HISS predicts that ordered Mo0.75W0.25O3 (space group P1) has a unit-cell volume of 216.2 Å³ and a number of atoms in the cell of 16.
rev-vdW-DF2 gives ReSeS (space group P-3m1) a unit-cell volume of 224.8 Å³ and a number of formula units Z of 4.
DFT (PBEsol) gives yttrium(III) phosphide (space group Cmcm) a unit-cell volume (8 atoms) of 168.9 Å³.
DFT (r2SCAN) gives Rh3TlC (space group Pm-3m) a unit-cell volume of 69.65 Å³ and a number of atoms in the cell of 5.